PBE run on zincblende BP [F-43m] finished: volume of the unit cell (Z = 4) = 94.24 Å³, volume per atom = 11.78 Å³
r²SCAN+rVV10 run on La4CoBiSb [Cmcm] finished: volume of the unit cell = 873.3 Å³, number of formula units Z = 4, volume per atom = 31.19 Å³
rev-vdW-DF2 run on GeSb2S4 [R3m] finished: volume of the unit cell (hexagonal axes) = 487.3 Å³, number of atoms in the cell = 21
PBEsol run on Y2Cu3Al2 [C2/m] finished: volume of the unit cell = 248.2 Å³, number of formula units Z = 2, volume per atom = 17.73 Å³
r²SCAN+SOC run on PtPdCu2 [Fm-3m] finished: volume of the unit cell = 212.8 Å³, number of formula units Z = 4
PET-OMat-S (machine-learned potential) run on Pb4CdS5 [Immm] finished: volume of the unit cell (20 atoms) = 516.9 Å³
PBEsol run on TiNiGe [Pnma] finished: volume of the unit cell (12 atoms) = 162.2 Å³
r²SCAN+rVV10 run on GeSi7 [P-43m] finished: volume of the unit cell = 162.4 Å³, number of formula units Z = 1, volume per atom = 20.30 Å³
LDA run on K2CdTiO4 [I-4] finished: volume of the unit cell (16 atoms) = 263.1 Å³
AM05 run on ZnSiPBi [R3m] finished: volume of the unit cell (hexagonal axes) = 294.5 Å³, number of formula units Z = 3
PET-MAD-S 1.6 (machine-learned potential) run on Lu [Fm-3m] finished: volume of the unit cell = 113.0 Å³, number of atoms in the cell = 4
r²SCAN+rVV10 run on Cs2Pd3PtSe6 [R-3m] finished: volume of the unit cell (hexagonal axes, Z = 3) = 994.0 Å³